La$_4$TaAs$_2$Te (space group P2/m, no. 10) | r2SCAN meta-GGA | average distance from the Ta site to its 6 nearest neighbors 3.113 angstrom